Ag2BiO4 (I41/a); SevenNet-0 (machine-learned potential); elastic stiffness constant C44: 32.91 GPa; maximum phonon frequency at Γ (simulation cell): 500.5 1/cm; ν (Hill average): 0.335; polycrystalline longitudinal sound velocity: 4.156 km/s; isotropic aggregate V_S: 2.070 km/s; Debye temperature Θ_D from the average sound velocity: 289.8 K
In4P2AsSb (P-4m2); PBEsol; elastic stiffness constant C44: 33.65 GPa; ν (Hill average): 0.301; empirically predicted hardness H_V: 3.908 GPa; polycrystalline longitudinal sound velocity: 4.151 km/s; isotropic aggregate V_S: 2.215 km/s; Debye temperature Θ_D from the average sound velocity: 241.9 K
tetragonal Br1 Cs1 F1 (I4/mmm); r2SCAN; elastic stiffness constant C44: 4.80 GPa; ν (Hill average): 0.327; polycrystalline longitudinal sound velocity: 2.721 km/s; isotropic aggregate V_S: 1.379 km/s; Debye temperature Θ_D from the average sound velocity: 146.7 K
rhombohedral Au1 Ba1 Ga1 Pd1 (R3m); SevenNet-0 (machine-learned potential); elastic stiffness constant C44: 15.71 GPa; ν (Hill average): 0.357; polycrystalline longitudinal sound velocity: 3.100 km/s; isotropic aggregate V_S: 1.460 km/s; Debye temperature Θ_D from the average sound velocity: 166.8 K
tetragonal Au3 Mo1 (I4/mmm); EAM (force field) (remark: doubtful: it relaxed to a cell whose proportions differ from the given one's by over 8%); elastic stiffness constant C44: 44.65 GPa; ν (Hill average): 0.416; polycrystalline longitudinal sound velocity: 3.410 km/s; isotropic aggregate V_S: 1.295 km/s; Debye temperature Θ_D from the average sound velocity: 169.4 K
Pb6Se5Te (P-3m1); PET-OMAD-S (machine-learned potential); elastic stiffness constant C44: 40.95 GPa; ν (Hill average): 0.297; polycrystalline longitudinal sound velocity: 3.000 km/s; isotropic aggregate V_S: 1.611 km/s; Debye temperature Θ_D from the average sound velocity: 173.9 K
tetragonal Ga2 N4 Sn1 Zn1 (I-4); PET-OMAD-S+D3(BJ) (machine-learned potential); elastic stiffness constant C44: 115.4 GPa; ν (Hill average): 0.293; polycrystalline longitudinal sound velocity: 6.522 km/s; isotropic aggregate V_S: 3.529 km/s; Debye temperature Θ_D from the average sound velocity: 510.6 K
tetragonal Ag1 Bi1 In2 Te2 (I-4m2); PBEsol; elastic stiffness constant C44: 19.44 GPa; ν (Hill average): 0.345; polycrystalline longitudinal sound velocity: 3.058 km/s; isotropic aggregate V_S: 1.487 km/s; Debye temperature Θ_D from the average sound velocity: 152.6 K
hexagonal Au5 Ti1 (P-62m); HISS; elastic stiffness constant C44: 29.22 GPa; ν (Hill average): 0.385; polycrystalline longitudinal sound velocity: 3.545 km/s; isotropic aggregate V_S: 1.531 km/s; Debye temperature Θ_D from the average sound velocity: 200.2 K
tetragonal Ag1 Al1 Cu1 Ti1 (P4mm); EAM (force field); elastic stiffness constant C44: 47.85 GPa; ν (Hill average): 0.359; polycrystalline longitudinal sound velocity: 4.765 km/s; isotropic aggregate V_S: 2.234 km/s; Debye temperature Θ_D from the average sound velocity: 296.3 K
TiCr4Mo2 (R-3m); MACE-MPA-0 (machine-learned potential); elastic stiffness constant C44: 103.2 GPa; ν (Hill average): 0.349; polycrystalline longitudinal sound velocity: 6.577 km/s; isotropic aggregate V_S: 3.171 km/s; Debye temperature Θ_D from the average sound velocity: 444.8 K
tetragonal Ga3 Ge1 Ti4 Y4 (I4mm); r2SCAN (remark: doubtful); elastic stiffness constant C44: 52.83 GPa; ν (Hill average): 0.245; polycrystalline longitudinal sound velocity: 5.200 km/s; isotropic aggregate V_S: 3.024 km/s; Debye temperature Θ_D from the average sound velocity: 358.5 K
rhombohedral ScAlO3 (scandium orthoaluminate) (R3c); PET-OMAD-S (machine-learned potential); elastic stiffness constant C44: 101.9 GPa; maximum phonon frequency at Γ (simulation cell): 692.5 1/cm; ν (Hill average): 0.272; polycrystalline longitudinal sound velocity: 8.818 km/s; isotropic aggregate V_S: 4.936 km/s; Debye temperature Θ_D from the average sound velocity: 765.7 K [lab value: ScAlO3 (perovskite, Pnma): longitudinal speed of sound = 10.08 km/s (isotropic aggregate), transverse speed of sound = 5.72 km/s (isotropic aggregate)]
tetragonal Al3 Co2 Mo1 (P4/mmm); PET-OMAD-S (machine-learned potential); elastic stiffness constant C44: 134.7 GPa; ν (Hill average): 0.304; polycrystalline longitudinal sound velocity: 6.607 km/s; isotropic aggregate V_S: 3.506 km/s; Debye temperature Θ_D from the average sound velocity: 503.3 K
tetragonal Pt5 V3 (P4/mmm); PET-OMat-S (machine-learned potential); elastic stiffness constant C44: 97.30 GPa; ν (Hill average): 0.302; polycrystalline longitudinal sound velocity: 4.700 km/s; isotropic aggregate V_S: 2.502 km/s; Debye temperature Θ_D from the average sound velocity: 340.5 K
tetragonal Mg7 Ni1 O8 (P4/mmm); SevenNet-l3i5 (machine-learned potential); elastic stiffness constant C44: 111.2 GPa; ν (Hill average): 0.239; polycrystalline longitudinal sound velocity: 8.601 km/s; isotropic aggregate V_S: 5.037 km/s; Debye temperature Θ_D from the average sound velocity: 782.6 K
rhombohedral Ag1 La2 Ni1 (R3m); PET-OMat-S (machine-learned potential); elastic stiffness constant C44: 20.51 GPa; ν (Hill average): 0.389; polycrystalline longitudinal sound velocity: 2.972 km/s; isotropic aggregate V_S: 1.267 km/s; Debye temperature Θ_D from the average sound velocity: 140.4 K
trigonal Ge1 S3 Se3 Sn2 (P3m1); PET-OMat-S+D3(BJ) (machine-learned potential); elastic stiffness constant C44: 8.96 GPa; ν (Hill average): 0.291
rhombohedral ordered ScSe0.5S0.5 (R-3m); PET-OMat-S (machine-learned potential); elastic stiffness constant C44: 64.10 GPa; ν (Hill average): 0.287; polycrystalline longitudinal sound velocity: 5.756 km/s; isotropic aggregate V_S: 3.145 km/s; Debye temperature Θ_D from the average sound velocity: 389.8 K
rhombohedral Na1 S1 Se1 Y1 (R3m); PET-OMAD-S+D3(BJ) (machine-learned potential); elastic stiffness constant C44: 29.20 GPa; ν (Hill average): 0.244; polycrystalline longitudinal sound velocity: 4.667 km/s; isotropic aggregate V_S: 2.714 km/s; Debye temperature Θ_D from the average sound velocity: 318.2 K
tetragonal Co1 Ir4 Ni1 (P4/mmm); MACE-MPA-0 (machine-learned potential); elastic stiffness constant C44: 186.9 GPa; ν (Hill average): 0.278; polycrystalline longitudinal sound velocity: 5.324 km/s; isotropic aggregate V_S: 2.954 km/s; Debye temperature Θ_D from the average sound velocity: 411.8 K
tetragonal C1 Cd2 La1 Os2 (P4/mmm); PET-OMAD-S (machine-learned potential); elastic stiffness constant C44: 75.06 GPa; ν (Hill average): 0.283; polycrystalline longitudinal sound velocity: 4.724 km/s; isotropic aggregate V_S: 2.600 km/s; Debye temperature Θ_D from the average sound velocity: 331.7 K
tetragonal B1 Mg1 Pd1 Rh2 (P4/mmm); SevenNet-l3i5 (machine-learned potential); elastic stiffness constant C44: 27.31 GPa; ν (Hill average): 0.370; polycrystalline longitudinal sound velocity: 5.313 km/s; isotropic aggregate V_S: 2.410 km/s; Debye temperature Θ_D from the average sound velocity: 334.9 K
rhombohedral Hg2 S3 Se2 Zn3 (R3m); PET-OMat-S (machine-learned potential); elastic stiffness constant C44: 20.21 GPa; ν (Hill average): 0.321; polycrystalline longitudinal sound velocity: 3.779 km/s; isotropic aggregate V_S: 1.942 km/s; Debye temperature Θ_D from the average sound velocity: 224.0 K
tetragonal Cd1 Mg2 O5 Zn2 (I-4m2); MACE-MPA-0 (machine-learned potential); elastic stiffness constant C44: 52.97 GPa; ν (Hill average): 0.353; polycrystalline longitudinal sound velocity: 5.757 km/s; isotropic aggregate V_S: 2.747 km/s; Debye temperature Θ_D from the average sound velocity: 389.8 K
Zr3Ag3Cu2 (P-62m); PET-OMAD-S (machine-learned potential); elastic stiffness constant C44: 60.40 GPa; ν (Hill average): 0.376; polycrystalline longitudinal sound velocity: 4.196 km/s; isotropic aggregate V_S: 1.870 km/s; Debye temperature Θ_D from the average sound velocity: 241.6 K
chalcopyrite CdSiAs2 (I-42d); SevenNet-l3i5 (machine-learned potential); elastic stiffness constant C44: 26.37 GPa; ν (Hill average): 0.345; polycrystalline longitudinal sound velocity: 4.148 km/s; isotropic aggregate V_S: 2.015 km/s; Debye temperature Θ_D from the average sound velocity: 231.1 K
hexagonal B1 Ga1 V2 (P63/mmc); MACE-MPA-0 (machine-learned potential); elastic stiffness constant C44: 114.7 GPa; ν (Hill average): 0.291; polycrystalline longitudinal sound velocity: 6.705 km/s; isotropic aggregate V_S: 3.639 km/s; Debye temperature Θ_D from the average sound velocity: 519.6 K
tetragonal Co1 H5 Sr2 (I4mm); MACE-MPA-0 (machine-learned potential); elastic stiffness constant C44: 26.02 GPa; ν (Hill average): 0.253; polycrystalline longitudinal sound velocity: 4.715 km/s; isotropic aggregate V_S: 2.712 km/s; Debye temperature Θ_D from the average sound velocity: 383.0 K
rhombohedral Ag3 S8 Ti3 (R-3m); PET-MAD-S 1.6 (machine-learned potential); elastic stiffness constant C44: 5.62 GPa; maximum phonon frequency at Γ (simulation cell): 359.5 1/cm; ν (Hill average): 0.421
trigonal C1 F2 Y2 (P-3m1); SevenNet-0 (machine-learned potential); elastic stiffness constant C44: 56.26 GPa; ν (Hill average): 0.342; polycrystalline longitudinal sound velocity: 6.022 km/s; isotropic aggregate V_S: 2.954 km/s; Debye temperature Θ_D from the average sound velocity: 399.6 K
Cd4Pd2GaAl (P-6m2); PET-OMat-S (machine-learned potential); elastic stiffness constant C44: 36.99 GPa; ν (Hill average): 0.304; polycrystalline longitudinal sound velocity: 4.060 km/s; isotropic aggregate V_S: 2.155 km/s; Debye temperature Θ_D from the average sound velocity: 268.4 K